Computed values

Zn<sub>2</sub>TeS [#8], N-on-Te substitution, Wyckoff site 2a, (x, y, z) = (0.43, 0, 0.79), atomic chemical potentials minimizing the defect formation energy / r²SCAN with HSE06 band edges / defect formation enthalpy with the Fermi energy at midgap: 1.62 eV
Ag<sub>2</sub>Ga<sub>2</sub>TeS<sub>3</sub> [#5], H interstitial defect, under the most favorable growth conditions for the defect / r²SCAN with HSE06 band edges / defect formation enthalpy with the Fermi energy at midgap: 1.33 eV
RuAsTe [#14], Ru vacancy defect, under the most favorable growth conditions for the defect / r²SCAN with HSE06 band edges (remark: further charges may be stable) / defect formation enthalpy with the Fermi energy at midgap: 2.06 eV
SrCaSi [#62], Sr on the Ca site, under the most favorable growth conditions for the defect / r²SCAN with HSE06 band edges / defect formation enthalpy with the Fermi energy at midgap: 0.06 eV
defect chalcopyrite ZnAl<sub>2</sub>Se<sub>4</sub>, Zn vacancy defect, under the most favorable growth conditions for the defect / r²SCAN with HSE06 band edges / defect formation enthalpy with the Fermi energy at midgap: 0.70 eV
RbH<sub>2</sub>I<sub>3</sub>O<sub>9</sub> [#1], H interstitial, reservoirs: phases into which the host would decompose / r²SCAN with HSE06 band edges / defect formation enthalpy with the Fermi energy at midgap: 1.23 eV
Zn2SiO4-III [Pnma], Li on Zn's site, in the growth that favours it most / r²SCAN with HSE06 band edges (remark: further charges may be stable) / defect formation enthalpy with the Fermi energy at midgap: 0.94 eV
In<sub>3</sub>GaP<sub>4</sub> [#215], Si-on-Ga substitution, under the most favorable growth conditions for the defect / r²SCAN with HSE06 band edges / defect formation enthalpy with the Fermi energy at midgap: 0.03 eV
Lu(SeO<sub>3</sub>)F [#11], Cl-on-O substitution, Wyckoff 2e, fractional coordinates (0.08, 0.25, 0.47), defect formation energy minimized over allowed chemical potentials / r²SCAN with HSE06 band edges / defect formation enthalpy with the Fermi energy at midgap: 2.03 eV
orthorhombic Y<sub>2</sub>TiO<sub>5</sub> [#62], Mg-on-Y substitution, 4c site (0.12, 0.25, 0.22), most favorable growth conditions for this defect / r²SCAN with HSE06 band edges / defect formation enthalpy with the Fermi energy at midgap: 0.99 eV
AgMg2AlSe4 [I-42m], Li on Mg's site, in the growth that favours it most / r²SCAN+rVV10 with HSE06 band edges (remark: further charges may be stable) / defect formation enthalpy with the Fermi energy at midgap: 0.20 eV
GaAs, Pt-on-Ga substitution, under the most favorable growth conditions for the defect / r²SCAN with HSE06 band edges (remark: further charges may be stable) / defect formation enthalpy with the Fermi energy at midgap: 2.27 eV
RbCu<sub>2</sub>VS<sub>4</sub> [#40], Cu on the Rb site, under the most favorable growth conditions for the defect / r²SCAN with HSE06 band edges / defect formation enthalpy with the Fermi energy at midgap: 1.20 eV
La4Si2O7S3 [I41/amd], V on La's site, site 16h at 0 0.01 0.34, in the growth that favours it most / r²SCAN with HSE06 band edges (remark: further charges may be stable) / defect formation enthalpy with the Fermi energy at midgap: 1.54 eV
tetragonal PbTiO3 [P4mm], interstitial H, in the growth that favours it most / r²SCAN with HSE06 band edges / defect formation enthalpy with the Fermi energy at midgap: 0.99 eV
LiNbO3-type LiTaO<sub>3</sub>, Li vacancy defect, under the most favorable growth conditions for the defect / r²SCAN with HSE06 band edges (remark: further charges may be stable) / defect formation enthalpy with the Fermi energy at midgap: 0.38 eV
La3GaO6 [Cmc21], interstitial H, in the growth that favours it most / r²SCAN with HSE06 band edges / defect formation enthalpy with the Fermi energy at midgap: 0.60 eV
SnO [#31], N-on-O substitution, under the most favorable growth conditions for the defect / r²SCAN+rVV10 with HSE06 band edges / defect formation enthalpy with the Fermi energy at midgap: 1.67 eV
SrTeO<sub>4</sub> [#60], Li-on-Sr substitution, under the most favorable growth conditions for the defect / r²SCAN with HSE06 band edges / defect formation enthalpy with the Fermi energy at midgap: 2.05 eV
LaCuOSe [P4/nmm], Se vacancy, in the growth that favours it most / r²SCAN with HSE06 band edges (remark: further charges may be stable) / defect formation enthalpy with the Fermi energy at midgap: 2.06 eV
Ge<sub>3</sub>O<sub>4</sub> [#135], Ge vacancy defect, Wyckoff site 8h, x = 0.15, y = 0.17, z = 0, growth conditions giving the lowest defect formation energy / r²SCAN with HSE06 band edges (remark: further charges may be stable) / defect formation enthalpy with the Fermi energy at midgap: 0.81 eV
Sr<sub>9</sub>Cu<sub>2</sub>Zn<sub>4</sub>O<sub>14</sub> [#12], N-on-O substitution, 4i, frac. coords. 0.08 0 0.59, growth conditions minimizing the defect's E<sub>form</sub> / r²SCAN with HSE06 band edges / defect formation enthalpy with the Fermi energy at midgap: 3.56 eV
Ta<sub>2</sub>RuPtSn<sub>2</sub> [#122], Ru vacancy defect, under the most favorable growth conditions for the defect / r²SCAN with HSE06 band edges (remark: further charges may be stable) / defect formation enthalpy with the Fermi energy at midgap: 2.82 eV
hexagonal Y<sub>2</sub>O<sub>2</sub>S, Cl-on-O substitution, under the most favorable growth conditions for the defect / r²SCAN with HSE06 band edges / defect formation enthalpy with the Fermi energy at midgap: 0.90 eV
CaMgP<sub>2</sub>O<sub>7</sub> [#2], Li-on-Mg substitution, under the most favorable growth conditions for the defect / r²SCAN with HSE06 band edges (remark: further charges may be stable) / defect formation enthalpy with the Fermi energy at midgap: -0.39 eV
CaSc<sub>2</sub>S<sub>4</sub> [#62], Cl-on-S substitution, 4c site (0.47, 0.25, 0.28), most favorable growth conditions for this defect / r²SCAN with HSE06 band edges / defect formation enthalpy with the Fermi energy at midgap: -0.28 eV
Ga4SnS7 [Pc], Sb on Sn's site, in the growth that favours it most / r²SCAN with HSE06 band edges / defect formation enthalpy with the Fermi energy at midgap: 0.47 eV
Ag<sub>2</sub>GaAlO<sub>4</sub> [#164], H interstitial defect, reservoirs: phases into which the host would decompose / r²SCAN with HSE06 band edges (remark: further charges may be stable) / defect formation enthalpy with the Fermi energy at midgap: 1.70 eV
rock-salt PbTe, N-on-Te substitution, under the most favorable growth conditions for the defect / r²SCAN+rVV10 with HSE06 band edges / defect formation enthalpy with the Fermi energy at midgap: 3.30 eV
MgZn<sub>3</sub>O<sub>4</sub> [#8], Al-on-Zn substitution, Wyckoff site 2a, (x, y, z) = (0.75, 0, 0.41), atomic chemical potentials minimizing the defect formation energy / r²SCAN with HSE06 band edges (remark: further charges may be stable) / defect formation enthalpy with the Fermi energy at midgap: -0.98 eV
Mg<sub>2</sub>TeSe [#8], N-on-Se substitution, Wyckoff site 2a, (x, y, z) = (0.18, 0, 0.05), atomic chemical potentials minimizing the defect formation energy / r²SCAN+rVV10 with HSE06 band edges (remark: further charges may be stable) / defect formation enthalpy with the Fermi energy at midgap: 1.16 eV
Sr<sub>2</sub>ZnP<sub>2</sub> [#72], Al-on-Zn substitution, under the most favorable growth conditions for the defect / r²SCAN+rVV10 with HSE06 band edges / defect formation enthalpy with the Fermi energy at midgap: 0.10 eV